Simulation summary

tetragonal Ca<sub>4</sub>In<sub>2</sub>O in I4<sub>1</sub>/amd
functional: r²SCAN+rVV10
unit-cell volume: 659.1 Å³
number of atoms in the cell: 28

Al3GaAs4 in Cm
functional: GFN1-xTB (tight binding)
unit-cell volume (16 atoms): 355.8 Å³
volume per atom: 22.24 Å³

monoclinic RbSnP<sub>2</sub>S<sub>7</sub> in C2
functional: r²SCAN+rVV10
unit-cell volume (22 atoms): 561.4 Å³

cubic ordered Mg<sub>0.75</sub>Zn<sub>0.25</sub>S in P-43m
functional: vdW-DF3-opt1
unit-cell volume (8 atoms): 173.4 Å³
volume per atom: 21.67 Å³

TaMoSi in Fmmm
functional: r²SCAN+SOC
unit-cell volume: 364.9 Å³
number of formula units Z: 8

defect chalcopyrite ZnGa2Se4 in I-4
functional: r²SCAN
unit-cell volume: 338.8 Å³
number of formula units Z: 2

monoclinic Eu<sub>2</sub>Y<sub>2</sub>Se<sub>5</sub> in C2/c
functional: r²SCAN
unit-cell volume (72 atoms): 2118 Å³

Al3P2As in I-4m2
functional: MACE-MPA-0+D3(BJ) (machine-learned potential)
unit-cell volume: 251.2 Å³
number of atoms in the cell: 12

hexagonal YC<sub>2</sub> in P6/mmm
functional: GGA-PBEsol
unit-cell volume (3 atoms): 28.75 Å³
volume per atom: 9.585 Å³

TaMo2Si6 in I4/mmm
functional: r²SCAN
unit-cell volume (18 atoms): 247.1 Å³

RhCo3 in Cmmm
functional: GGA-PBE
unit-cell volume (8 atoms): 95.97 Å³

hexagonal Th<sub>2</sub>Sn in P6<sub>3</sub>/mmc
functional: GGA-PBE
unit-cell volume (6 atoms): 180.8 Å³

tetragonal Ni<sub>2</sub>PtS in I4/mmm
functional: r²SCAN
unit-cell volume: 244.8 Å³
number of formula units Z: 4

tetragonal ordered Rb<sub>0.5</sub>K<sub>0.5</sub>Cl in P4/mmm
functional: GGA-PBEsol
unit-cell volume (4 atoms): 131.7 Å³

Pb2S3O6(SO4) in C2
functional: GGA-PBE
unit-cell volume: 538.2 Å³
number of atoms in the cell: 32

orthorhombic Zr<sub>3</sub>CuO in Cmcm
functional: r²SCAN
unit-cell volume (20 atoms): 328.6 Å³

cubic Rb<sub>2</sub>TeBr<sub>6</sub>
functional: vdW-DF-cx
unit-cell volume: 1239 Å³
number of atoms in the cell: 36

trigonal U<sub>3</sub>CS in P3m1
functional: r²SCAN
unit-cell volume: 92.45 Å³
number of atoms in the cell: 5
volume per atom: 18.49 Å³

tetragonal YRh<sub>4</sub>Zn<sub>8</sub> in I4/mmm
functional: r²SCAN
unit-cell volume (Z = 2): 398.1 Å³

YZrP2 in R-3m
functional: rMS-RPBEl
unit-cell volume (hexagonal axes, Z = 3): 246.1 Å³

Ti2TaPd3Ge3 in Amm2
functional: PET-OMat-S (machine-learned potential)
unit-cell volume: 286.9 Å³
number of formula units Z: 2
volume per atom: 15.94 Å³

rhombohedral Ge<sub>2</sub>TeSe in R-3m
functional: r²SCAN+rVV10
unit-cell volume (hexagonal axes): 288.1 Å³
number of formula units Z: 3
volume per atom: 24.01 Å³

rhombohedral Ti<sub>2</sub>AuC in R-3m
functional: GGA-PBEsol
unit-cell volume (hexagonal axes, Z = 3): 162.2 Å³
volume per atom: 13.52 Å³

cubic Ba<sub>2</sub>ZrHfO<sub>6</sub> in Fm-3m
functional: GGA-PBEsol
unit-cell volume: 581.2 Å³
number of formula units Z: 4
volume per atom: 14.53 Å³

hexagonal ordered Sn<sub>0.25</sub>Si<sub>0.75</sub> in P-6m2
functional: GFN1-xTB (tight binding)
unit-cell volume (8 atoms): 194.0 Å³

rhombohedral LiNbSe<sub>3</sub> in R3c
functional: r²SCAN
unit-cell volume (hexagonal axes): 674.5 Å³
number of formula units Z: 6

hcp Cd in P6<sub>3</sub>/mmc
functional: GGA-PBE
unit-cell volume: 43.93 Å³
number of atoms in the cell: 2

monoclinic YNbO<sub>4</sub> in C2/m
functional: r²SCAN
unit-cell volume (Z = 4): 367.0 Å³
volume per atom: 15.29 Å³

InGaB3P5 in Cm
functional: GGA-PBEsol
unit-cell volume (Z = 2): 305.5 Å³
volume per atom: 15.28 Å³

Cu2Hg2SnO5 in P1
functional: r²SCAN+rVV10
unit-cell volume (80 atoms): 1046 Å³

FePtF6 in R-3
functional: r²SCAN
unit-cell volume (hexagonal axes, Z = 3): 306.4 Å³

tetragonal MoNiCu<sub>2</sub> in P4mm
functional: LDA
unit-cell volume: 47.05 Å³
number of formula units Z: 1